{"formula": "YHf4S8", "sg": "R-3m", "xc": "r2SCAN meta-GGA", "nearest neighbours (Hf–S) [Å]": 2.54, "nearest neighbours (Y–S) [Å]": 2.70}